DFT results

With HSE06+SOC, we obtain for Bi2GeSe4 [R3m] a undoped conductivity over relaxation time (300 K) of 1.3 ×10¹⁸ per Ω m s, a undoped conductivity over relaxation time (600 K) of 3.8 ×10¹⁸ per Ω m s and a undoped conductivity over relaxation time (900 K) of 6.6 ×10¹⁸ per Ω m s.